Calculations on YScSb (space group P4/nmm) with r²SCAN yield an elastic constant C11 of 121 GPa, an elastic constant C12 of 57.0 GPa, an elastic constant C13 of 37.5 GPa, an elastic constant C33 of 154 GPa, an elastic constant C44 of 43.2 GPa and an elastic constant C66 of 66.9 GPa.